According to r2SCAN+rVV10 with HSE06 band edges, Sc-site Zr in ScYSe3 [C2/m] (at (0, 0, 0), Wyckoff 2a) has a number of unpaired electrons per defect of charge +1 of 0.00 and a number of unpaired electrons per defect of charge 0 of 1.

According to r²SCAN, AgHfSc [Cmcm] has a formation energy from the elements of -0.12 eV per atom.

According to PET-MAD-S 1.6 (machine-learned potential), ordered Be2Hf0.25Ti0.75 [Fmmm] has a volume of 11.9 Å³ per atom.

At the r2SCAN+rVV10 level, a-Sc2O3-ZrO2-HfO2 (molar ratio 32.5:39.7:27.8) (remark: a learned potential made the glass; this method failed its lab check; its conductivities tend to be low) shows a thermal conductivity at 100 K from Allen-Feldman theory of 0.474 W m⁻¹ K⁻¹, a thermal conductivity at 150 K from Allen-Feldman theory of 0.689 W m⁻¹ K⁻¹, a thermal conductivity at 200 K from Allen-Feldman theory of 0.843 W m⁻¹ K⁻¹, a thermal conductivity at 250 K from Allen-Feldman theory of 0.950 W m⁻¹ K⁻¹, a thermal conductivity at 400 K from Allen-Feldman theory of 1.11 W m⁻¹ K⁻¹ and a thermal conductivity at 500 K from Allen-Feldman theory of 1.16 W m⁻¹ K⁻¹.

At the r2SCAN with independent particles and HSE06's gap, where absorption reaches 1 per μm level, ordered InSe0.5S0.5 [P3m1] (remark: by direct transitions alone, 1.04 eV above the indirect gap) shows an E(α = 1 μm⁻¹) of 2.05 eV.

At the MVS level, a neutral Co vacancy defect in PdCoTi4 [P4/mmm] (24-atom supercell) shows a near-Fermi-level density of states (DOS, window half-width ≈ 0.4 eV) of 0.800 states/eV per atom, a spin polarisation of the electronic states near the Fermi level of 1.14 %, a total magnetization of the cell of 0.393 μB and a largest on-site spin moment of 1.238 μB.

According to r2SCAN with HSE06 band edges, O vacancy in tetragonal SrTiO3 [I4/mcm] (site 4a at 0 0 0.25) (remark: further charges may be stable; By its imaginary polar vibration the perfect crystal would distort at 0 K, and these numbers are for the undistorted form) has a double donor level (2+/+) above Ev of 3.38 eV, a double donor level (2+/+) below Ec of 0.00 eV, a donor level (+/0) above Ev of 3.38 eV and a donor level (+/0) below Ec of 0.00 eV.

At the MACE-MPA-0 (machine-learned potential) level, cerium oxytelluride [P-3m1] shows a C44 of 61.27 GPa, a Poisson's ratio νH in the Hill approximation of 0.252, a speed of sound (longitudinal, polycrystalline) of 4.499 km s⁻¹, a polycrystalline transverse sound velocity of 2.592 km s⁻¹ and a Debye temperature (elastic) of 310.8 K.